{"compound": "Ca3Cu4", "space_group": "No. 71", "method": "DFT (r2SCAN)", "formation energy from the elements [eV atom⁻¹]": -0.09}